Calculated properties

DFT-r2SCAN gives Ca1 Ga2 Rh4 Si1 (R-3m) a bulk modulus B0 of 85 GPa. DFT-HSE06 predicts that the Mn(Sn) defect in C1 N2 O1 Sn2 (Pccn) has a (0/1−) level relative to the valence band maximum of 1.80 eV and a (0/1−) level's depth below the conduction band minimum of 0.19 eV.